First-principles data

ScMgPdCu (F4̄3m) by r2SCAN -> K_0 99 GPa
TiFeRuGe (F4̄3m) by r2SCAN -> convex hull distance ΔE_hull 84 meV/atom, cohesive energy (E_coh) 5.37 eV atom⁻¹, mass density 8.94 g/cm³